Calculated properties

r2SCAN+rVV10 run on Y3ScSb2 (Ibam) finished: magnetization M = 0.09 μB per atom
r2SCAN+U run on F5 La1 V1 (C2/c) finished: stiffness coefficient c46 = -8.4 GPa
r2SCAN run on O9 Pb3 Ti1 Zr2 (Amm2), Ta_Zr defect, 1/4 substitution finished: substitutional energy = 2.05 eV
r2SCAN run on C2 Cd1 Hg1 O6 (C2/c) finished: electron DOS effective mass = 0.60 m₀, electron effective density of states (Nc) at 300 K = 1.2e+19 cm⁻³, energy difference between the first and second conduction bands = 1.84 eV, mh* = 3.0 m₀, mh* (DOS) = 5.5 m₀, effective density of states in the valence band at 300 K = 3.2e+20 cm⁻³